First-principles data

At the r2SCAN meta-GGA level, Y₃GaAl₃ (Imm2, #44) shows an EFG V_zz (Ga) of 4.84 ×10²¹ V/m², a Ga-site field-gradient asymmetry parameter of 0.36, a Ga quadrupolar coupling constant C_Q (absolute value) of 20.0 MHz and a highest Ga NQR frequency of 10.2 MHz.

According to r2SCAN meta-GGA, CaIrPN (P4/nmm, #129) has an EFG V_zz (Ca) of -2.74 ×10²¹ V/m², a Ca-site field-gradient asymmetry parameter of 0.00, a Ca quadrupolar coupling constant C_Q (absolute value) of 2.70 MHz, a highest Ca NQR frequency of 0.579 MHz, an EFG V_zz (P) of -3.09 ×10²¹ V/m² and a P-site field-gradient asymmetry parameter of 0.00.

At the r²SCAN+U level, BaHoFe₄O₇ (P1, #1) shows an EFG V_zz (Ba) of -8.80 ×10²¹ V/m², a Ba-site field-gradient asymmetry parameter of 0.64, a Ba quadrupolar coupling constant C_Q (absolute value) of 50.2 MHz and a highest Ba NQR frequency of 26.8 MHz.

According to r²SCAN+rVV10, K3LaEr2Se6 (C2/m) has an EFG V_zz (La) of 4.90 ×10²¹ V/m², a La-site field-gradient asymmetry parameter of 0.00, a La quadrupolar coupling constant C_Q (absolute value) of 24.4 MHz and a highest La NQR frequency of 5.23 MHz.

According to r²SCAN+rVV10, KAuThSe3 (Cmcm) has an EFG V_zz (K) of 0.188 ×10²¹ V/m², a K-site field-gradient asymmetry parameter of 0.71, a K quadrupolar coupling constant C_Q (absolute value) of 0.274 MHz, a highest K NQR frequency of 0.148 MHz, an EFG V_zz (Th) of 11.7 ×10²¹ V/m² and a Th-site field-gradient asymmetry parameter of 0.44.

According to r2SCAN meta-GGA, Sr3Ni2Al7 (R-3m) has an EFG V_zz (Ni) of 0.64 ×10²¹ V/m², a Ni-site field-gradient asymmetry parameter of 0.00, a Ni quadrupolar coupling constant C_Q (absolute value) of 2.49 MHz and a highest Ni NQR frequency of 1.25 MHz.

According to r2SCAN meta-GGA, CaY₂Cu₃ (P4/mmm, #123) has an EFG V_zz (Ca) of -1.00 ×10²¹ V/m², a Ca-site field-gradient asymmetry parameter of 0.00, a Ca quadrupolar coupling constant C_Q (absolute value) of 0.985 MHz, a highest Ca NQR frequency of 0.211 MHz, an EFG V_zz (Y) of 0.70 ×10²¹ V/m² and an Y-site field-gradient asymmetry parameter of 0.00.

At the r2SCAN meta-GGA level, LaTiPt2Cu (I-4m2) shows an EFG V_zz (La) of 7.04 ×10²¹ V/m², a La-site field-gradient asymmetry parameter of 0.00, a La quadrupolar coupling constant C_Q (absolute value) of 35.1 MHz, a highest La NQR frequency of 7.51 MHz, an EFG V_zz (Ti) of -0.01 ×10²¹ V/m² and an EFG V_zz (Cu) of -2.58 ×10²¹ V/m².

According to r²SCAN+rVV10, SrPdBr₅ (C2/c, #15) has an EFG V_zz (Sr) of 6.39 ×10²¹ V/m², a Sr-site field-gradient asymmetry parameter of 0.35, a Sr quadrupolar coupling constant C_Q (absolute value) of 47.1 MHz and a highest Sr NQR frequency of 7.78 MHz.

At the r²SCAN+rVV10 level, Sr₃PdSn₃Bi₂ (P6̄2m, #189) shows an EFG V_zz (Bi) of -74.6 ×10²¹ V/m², a Bi-site field-gradient asymmetry parameter of 0.00, a Bi quadrupolar coupling constant C_Q (absolute value) of 761 MHz and a highest Bi NQR frequency of 127 MHz.

According to r2SCAN meta-GGA, V₅WRh₂ (Amm2, #38) has an EFG V_zz (W) of 9.04 ×10²¹ V/m² and a W-site field-gradient asymmetry parameter of 0.13.

At the r2SCAN meta-GGA level, PdZn₂ (C2/c, #15) shows an EFG V_zz (Pd) of 1.20 ×10²¹ V/m², a Pd-site field-gradient asymmetry parameter of 0.38, a Pd quadrupolar coupling constant C_Q (absolute value) of 19.1 MHz, a highest Pd NQR frequency of 5.57 MHz, an EFG V_zz (Zn) of 3.65 ×10²¹ V/m² and a Zn-site field-gradient asymmetry parameter of 0.96.

At the r2SCAN meta-GGA level, Ta₄FeCu (P4/mcc, #124) shows an EFG V_zz (Cu) of 3.86 ×10²¹ V/m², a Cu-site field-gradient asymmetry parameter of 0.00, a Cu quadrupolar coupling constant C_Q (absolute value) of 20.5 MHz and a highest Cu NQR frequency of 10.3 MHz.

At the r2SCAN meta-GGA level, ThFe₂Si₂ (I4/mmm, #139) shows an EFG V_zz (Si) of 2.82 ×10²¹ V/m² and a Si-site field-gradient asymmetry parameter of 0.21.

According to r2SCAN meta-GGA, CuAu (C2/m) has an EFG V_zz (Cu) of 0.79 ×10²¹ V/m², a Cu-site field-gradient asymmetry parameter of 0.56, a Cu quadrupolar coupling constant C_Q (absolute value) of 4.20 MHz and a highest Cu NQR frequency of 2.21 MHz.

At the r²SCAN+rVV10 level, La₄SnPSe₂ (P2/m, #10) shows an EFG V_zz (Sn) of -1.00 ×10²¹ V/m², a Sn-site field-gradient asymmetry parameter of 0.29, an EFG V_zz (P) of 0.72 ×10²¹ V/m² and a P-site field-gradient asymmetry parameter of 0.63.

At the r2SCAN meta-GGA level, Ca₂Pd₃ZnAs₄ (P4̄m2, #115) shows an EFG V_zz (Ca) of 1.05 ×10²¹ V/m², a Ca-site field-gradient asymmetry parameter of 0.25, a Ca quadrupolar coupling constant C_Q (absolute value) of 1.03 MHz, a highest Ca NQR frequency of 0.220 MHz, an EFG V_zz (Zn) of -0.42 ×10²¹ V/m² and a Zn-site field-gradient asymmetry parameter of 0.00.

According to r2SCAN meta-GGA, Sr₂CuNiN₂ (Pmmm, #47) has an EFG V_zz (Sr) of -9.60 ×10²¹ V/m², a Sr-site field-gradient asymmetry parameter of 0.30, a Sr quadrupolar coupling constant C_Q (absolute value) of 70.8 MHz, a highest Sr NQR frequency of 11.7 MHz, an EFG V_zz (Cu) of -8.90 ×10²¹ V/m² and a Cu-site field-gradient asymmetry parameter of 0.10.

According to r2SCAN meta-GGA, CaPt₃B (P6̄m2, #187) has an EFG V_zz (Ca) of 4.68 ×10²¹ V/m², a Ca-site field-gradient asymmetry parameter of 0.00, a Ca quadrupolar coupling constant C_Q (absolute value) of 4.61 MHz, a highest Ca NQR frequency of 0.989 MHz, an EFG V_zz (B) of -0.51 ×10²¹ V/m² and a B-site field-gradient asymmetry parameter of 0.00.

According to r2SCAN meta-GGA, LaRh₂PtB (P4/mmm, #123) has an EFG V_zz (La) of 3.91 ×10²¹ V/m², a La-site field-gradient asymmetry parameter of 0.00, a La quadrupolar coupling constant C_Q (absolute value) of 19.5 MHz, a highest La NQR frequency of 4.18 MHz and a Rh-site field-gradient asymmetry parameter of 0.90.

According to r²SCAN+U, Sr₂CrSnO₆ (C2/m, #12) has an EFG V_zz (Sr) of 3.42 ×10²¹ V/m², a Sr-site field-gradient asymmetry parameter of 0.80, a Sr quadrupolar coupling constant C_Q (absolute value) of 25.3 MHz, a highest Sr NQR frequency of 3.98 MHz, an EFG V_zz (Cr) of -8.18 ×10²¹ V/m² and a Cr-site field-gradient asymmetry parameter of 0.00.

At the r2SCAN meta-GGA level, Y2CuGa2Ge (P-6m2) shows an EFG V_zz (Ge) of 0.59 ×10²¹ V/m², a Ge-site field-gradient asymmetry parameter of 0.00, a Ge quadrupolar coupling constant C_Q (absolute value) of 2.78 MHz and a highest Ge NQR frequency of 0.463 MHz.

According to r2SCAN meta-GGA, HfZrP2 (P63mc) has an EFG V_zz (Hf) of -8.19 ×10²¹ V/m², a Hf-site field-gradient asymmetry parameter of 0.00, a Hf quadrupolar coupling constant C_Q (absolute value) of 667 MHz, a highest Hf NQR frequency of 143 MHz, an EFG V_zz (Zr) of -3.20 ×10²¹ V/m² and a Zr-site field-gradient asymmetry parameter of 0.00.

At the r²SCAN+rVV10 level, Ca₂InBi₃ (C2/c, #15) shows an EFG V_zz (Ca) of -1.23 ×10²¹ V/m², a Ca-site field-gradient asymmetry parameter of 0.54, a Ca quadrupolar coupling constant C_Q (absolute value) of 1.21 MHz, a highest Ca NQR frequency of 0.252 MHz, an EFG V_zz (In) of 8.01 ×10²¹ V/m² and an In-site field-gradient asymmetry parameter of 0.48.

According to r2SCAN meta-GGA, Hf₂VAl₃ (P6₃/mmc, #194) has an EFG V_zz (Hf) of 6.82 ×10²¹ V/m², a Hf-site field-gradient asymmetry parameter of 0.00, a Hf quadrupolar coupling constant C_Q (absolute value) of 556 MHz, a highest Hf NQR frequency of 119 MHz, an EFG V_zz (V) of 2.24 ×10²¹ V/m² and a V-site field-gradient asymmetry parameter of 0.00.

At the r2SCAN meta-GGA level, Pd3Ga (P4/mbm) shows an EFG V_zz (Ga) of 6.81 ×10²¹ V/m², a Ga-site field-gradient asymmetry parameter of 0.37, a Ga quadrupolar coupling constant C_Q (absolute value) of 28.2 MHz and a highest Ga NQR frequency of 14.4 MHz.

At the r2SCAN meta-GGA level, perovskite caesium calcium hydride (Pm3̄m, #221) shows an EFG V_zz (Cs) of 0.00 ×10²¹ V/m², an EFG V_zz (Ca) of 0.00 ×10²¹ V/m², an EFG V_zz (H) of 0.36 ×10²¹ V/m², a H-site field-gradient asymmetry parameter of 0.00, a H quadrupolar coupling constant C_Q (absolute value) of 0.025 MHz and a highest H NQR frequency of 0.019 MHz.

At the r²SCAN+rVV10 level, OsOBrCl (Imm2, #44) shows an EFG V_zz (O) of 2.84 ×10²¹ V/m², an O-site field-gradient asymmetry parameter of 0.07, an O quadrupolar coupling constant C_Q (absolute value) of 1.76 MHz, a highest O NQR frequency of 0.526 MHz, an EFG V_zz (Br) of -45.9 ×10²¹ V/m² and a Br-site field-gradient asymmetry parameter of 0.33.

At the r2SCAN meta-GGA level, LaRu₂AsN (Cmcm, #63) shows an EFG V_zz (N) of -1.59 ×10²¹ V/m², a N-site field-gradient asymmetry parameter of 0.65, a N quadrupolar coupling constant C_Q (absolute value) of 0.786 MHz and a highest N NQR frequency of 0.718 MHz.

At the r2SCAN meta-GGA level, Pd₂InSn (Imma, #74) shows an EFG V_zz (In) of -9.66 ×10²¹ V/m², an In-site field-gradient asymmetry parameter of 0.21, an In quadrupolar coupling constant C_Q (absolute value) of 180 MHz, a highest In NQR frequency of 30.0 MHz, an EFG V_zz (Sn) of -11.3 ×10²¹ V/m² and a Sn-site field-gradient asymmetry parameter of 0.31.

At the r2SCAN meta-GGA level, CaYCuTe₂S (Cmcm, #63) shows an EFG V_zz (Cu) of -0.52 ×10²¹ V/m², a Cu-site field-gradient asymmetry parameter of 0.57, a Cu quadrupolar coupling constant C_Q (absolute value) of 2.79 MHz, a highest Cu NQR frequency of 1.47 MHz, an EFG V_zz (Te) of 13.8 ×10²¹ V/m² and a Te-site field-gradient asymmetry parameter of 0.54.

At the r2SCAN meta-GGA level, YMgIn (P6₃/mmc, #194) shows an EFG V_zz (In) of -5.85 ×10²¹ V/m², an In-site field-gradient asymmetry parameter of 0.00, an In quadrupolar coupling constant C_Q (absolute value) of 109 MHz and a highest In NQR frequency of 18.2 MHz.